Computed values

compound, space group, method, unit-cell volume [Å³], number of formula units Z
trigonal CuBeS2, "P3m1, #156", r2SCAN+rVV10, 187.9, 3
monoclinic SnHSe2, "Pm, #6", r2SCAN+rVV10, 199.0, 2